Simulation summary

SevenNet-l3i5 (machine-learned potential) run on Co2Ni4PdPt [P-4m2, No. 115] finished: conventional cell volume = 96.82 Å³, number of formula units Z = 1
MACE-MPA-0 (machine-learned potential) run on CeInOSe2 [P4/nmm, No. 129] finished: unit cell volume = 223.6 Å³, number of atoms in the cell = 10